compound	symmetry	system	theory	result
Co2CrGaO6	R3	-	HSE12s	optical absorption threshold at 10 per micron 3.969 eV; reflectance at 589 nm 24.83 %; refractive index n (λ = 589 nm) 2.986; 589 nm extinction coefficient 0.000; refractive index n (λ = 193 nm) 1.706; 193 nm extinction coefficient 1.167
LaMo2F11	Ibam	-	r2SCAN+U	number of 5d electrons per lanthanum atom in filled states 0.8; band center ε_5d − E_VBM of occupied La states -4.61 eV; number of 4f electrons per lanthanum atom in filled states 0.2; band center ε_4f − E_VBM of occupied La states -3.79 eV; number of 4d electrons per molybdenum atom in filled states 3.4; band center ε_4d − E_VBM of occupied Mo states -3.79 eV
Co4Nb2O9	P-3c1	at 600 K	r2SCAN+U	phonon frequency at 50% of cumulative κ_lat (grain size 100 nm) 72 cm⁻¹; phonon frequency at 90% of cumulative κ_lat (grain size 100 nm) 204 cm⁻¹
triclinic C4H12BN	P-1	-	r2SCAN+rVV10	abs(C_Q) for N 1.98 MHz; highest-frequency N NQR line 1.74 MHz